Calculated properties

* MnIn3 (P42/mnm): r2SCAN meta-GGA unit cell volume (16 atoms) 374.2 Å³
* YPd5Al2 (I4/mmm): r2SCAN meta-GGA unit cell volume (Z = 2) 251.4 Å³
* Pd5NiGe3 (Amm2): DFT (PBEsol) unit cell volume (18 atoms) 256.4 Å³
* ScAu2 (I4/mmm): optB86b-vdW unit cell volume 109.2 Å³, number of formula units Z 2, volume per atom 18.20 Å³